{"compound": "rock-salt AlAs", "method": "r2SCAN", "unit-cell volume (Z = 4) [Å³]": 146.2}
{"compound": "O₃SnSr", "space_group": "Imma", "method": "PBEsol", "unit-cell volume (20 atoms) [Å³]": 265.9}
{"compound": "CeYAl4", "space_group": "F-43m", "method": "PET-OMat-S (machine-learned potential)", "cell volume V (24 atoms) [Å³]": 497.9, "volume per atom [Å³]": 20.75}
{"compound": "GaSb", "method": "PBE+D3", "unit cell volume (Z = 4) [Å³]": 238.7, "volume per atom [Å³]": 29.84}
{"compound": "AsLaSe", "space_group": "Pnma", "method": "r2SCAN+rVV10", "cell volume [Å³]": 617.0, "number of formula units Z": 8}
{"compound": "Pb2Li2STeF2", "space_group": "P4mm", "method": "rev-vdW-DF2", "cell volume V [Å³]": 158.8, "number of atoms in the cell": 8, "volume per atom [Å³]": 19.85}
{"compound": "Ac₂O₂Se", "space_group": "P6₃/mmc", "method": "r2SCAN+rVV10", "unit-cell volume (20 atoms) [Å³]": 458.8}
{"compound": "AlInPBi", "space_group": "Pmm2", "method": "HSE06", "unit cell volume (Z = 1) [Å³]": 113.4}
{"compound": "BaSn₆", "space_group": "Cmcm", "method": "PBEsol", "cell volume [Å³]": 929.0, "number of formula units Z": 4}
{"compound": "CdI2", "space_group": "C2/m", "method": "HSE06+D3", "volume of the unit cell (12 atoms) [Å³]": 446.9}
{"compound": "CdHg2S2Se", "space_group": "C2", "method": "PBEsol", "volume of the unit cell (Z = 2) [Å³]": 283.1}
{"compound": "rock-salt CGe", "method": "GAM", "cell volume (Z = 4) [Å³]": 82.04, "volume per atom [Å³]": 10.26}
{"compound": "Sc2Co2Zn", "space_group": "Immm", "method": "r2SCAN", "cell volume (10 atoms) [Å³]": 154.7}
{"compound": "As₃GeInZn", "space_group": "C222₁", "method": "r2SCAN", "volume of the conventional unit cell [Å³]": 586.6, "number of atoms in the cell": 24}
{"compound": "Ba2FeLi", "space_group": "R3m", "method": "PBEsol", "cell volume V (hexagonal axes, 12 atoms) [Å³]": 427.9}
{"compound": "SeSiTe", "space_group": "Cc", "method": "r2SCAN+rVV10", "unit-cell volume [Å³]": 354.5, "number of atoms in the cell": 12, "volume per atom [Å³]": 29.54}
{"compound": "Fe₂O₃", "space_group": "R3̄c", "method": "PBEsol", "unit cell volume (hexagonal axes, Z = 6) [Å³]": 252.7}
{"compound": "K3BiO4", "space_group": "I-42m", "method": "PBE", "cell volume V (16 atoms) [Å³]": 383.2}
{"compound": "C₇Si", "space_group": "P3m1", "method": "PBEsol", "unit cell volume (Z = 1) [Å³]": 54.10}
{"compound": "Ba₂LaO₆Ru", "space_group": "C2/m", "method": "r2SCAN", "volume of the conventional unit cell (20 atoms) [Å³]": 313.6}
{"compound": "MoNOF7", "space_group": "P1", "method": "r2SCAN+rVV10", "conventional cell volume (10 atoms) [Å³]": 122.4}
{"compound": "CPr₃Sn", "space_group": "Pm3̄m", "method": "r2SCAN", "volume of the conventional unit cell [Å³]": 137.0, "number of formula units Z": 1}
{"compound": "CdKP", "space_group": "P4/nmm", "method": "LDA", "unit cell volume (6 atoms) [Å³]": 142.9, "volume per atom [Å³]": 23.82}
{"compound": "In₃Sn", "space_group": "Pm3̄m", "method": "r2SCAN", "cell volume (4 atoms) [Å³]": 106.2}